{"formula": "GaAlN2", "sg": "#123", "xc": "PW91", "conventional cell volume [Å³]": 36.76, "number of atoms in the cell": 4}
{"formula": "Tm15H4O15F11", "sg": "P3m1", "xc": "r2SCAN", "conventional cell volume (Z = 1) [Å³]": 549.0, "volume per atom [Å³]": 12.20}
{"formula": "Mg3ZnN", "sg": "#221", "xc": "r2SCAN", "conventional cell volume (5 atoms) [Å³]": 76.65}
{"formula": "hexagonal close-packed ruthenium metal", "xc": "PBEsol", "conventional cell volume [Å³]": 26.62, "number of atoms in the cell": 2}
{"formula": "MoRhP", "sg": "#189", "xc": "r2SCAN", "conventional cell volume [Å³]": 122.4, "number of formula units Z": 3}
{"formula": "InGaSeTe", "sg": "#69", "xc": "MACE-MPA-0 (machine-learned potential)", "conventional cell volume [Å³]": 946.1, "number of atoms in the cell": 32}
{"formula": "σ-Ta2Al", "sg": "P42/mnm", "xc": "SevenNet-0 (machine-learned potential)", "conventional cell volume [Å³]": 517.5, "number of atoms in the cell": 30}
{"formula": "Hf9Ti3Ga4N2", "sg": "#107", "xc": "PBEsol", "conventional cell volume (36 atoms) [Å³]": 610.2}